Crystal & Space group & Theory & Result \\
\hline
CsF2K & R-3m & SCAN+rVV10 & unit cell volume (hexagonal axes) 264.9 Å³; number of atoms in the cell 12; volume per atom 22.08 Å³ \\
TaGe2 & P6222 & PBEsol & unit cell volume 142.5 Å³; number of atoms in the cell 9 \\
Cu2Al3GaO8 & R-3m & PBEsol & unit cell volume (hexagonal axes) 404.5 Å³; number of formula units Z 3 \\
CdCl8Cu6 & Fm-3m & PET-MAD-S 1.6 (machine-learned potential) & unit cell volume 1064 Å³; number of atoms in the cell 60; volume per atom 17.74 Å³ \\
rock-salt ClLi & Fm-3m & r2SCANh & unit cell volume 133.2 Å³; number of atoms in the cell 8 \\
CdSe7Zn6 & R3m & PET-OMat-S (machine-learned potential) & unit cell volume (hexagonal axes, Z = 3) 1028 Å³ \\
PtSr3 & P6322 & r2SCAN & unit cell volume (Z = 2) 339.8 Å³ \\
C2O6Ti & C222 & PBEsol & unit cell volume 204.6 Å³; number of atoms in the cell 18 \\
Sb4Se3Te3 & Cm & SevenNet-l3i5+D3(BJ) (machine-learned potential) & unit cell volume (20 atoms) 575.3 Å³ \\
Ag5F8Lu & I-4 & r2SCAN & unit cell volume (28 atoms) 374.6 Å³; volume per atom 13.38 Å³ \\
Al2Ba3Sn2 & Immm & r2SCAN & unit cell volume 505.2 Å³; number of atoms in the cell 14 \\
BiCo2K3O12W2 & P42/nnm & r2SCAN+U & unit cell volume 483.2 Å³; number of formula units Z 2 \\
Al3InP4 & P-43m & HSE06 & unit cell volume 173.5 Å³; number of atoms in the cell 8; volume per atom 21.69 Å³ \\
C6H4CdNO5P & P21/c & r2SCAN+rVV10 & unit cell volume 776.9 Å³; number of formula units Z 4 \\
rutile MgF2 & P42/mnm & revPBE+D3(BJ) & unit cell volume (6 atoms) 69.22 Å³; volume per atom 11.54 Å³ \\
FeCo2 & C2/m & PBEsol & unit cell volume 129.8 Å³; number of formula units Z 4; volume per atom 10.81 Å³ \\